First-principles data

orthorhombic WPt (Pmma) was studied in DFT-r2SCAN, where its mean interband ε″ (800–2500 nm) equals 34. Within DFT-r2SCAN, orthorhombic ScHfGaGe3 (Amm2) is found to have a mean interband ε″ (800–2500 nm) of 36. DyCdGa (P-62m) was studied in DFT-r2SCAN, where its mean interband ε″ (800–2500 nm) equals 33. Within DFT-r2SCAN, tetragonal HoCuP2 (P4/nmm) is found to have a mean interband ε″ (800–2500 nm) of 15.